First-principles data

- monoclinic Na₃PaPu₂S₆ (C2/m): r2SCAN meta-GGA unit cell volume (24 atoms) 573.4 Å³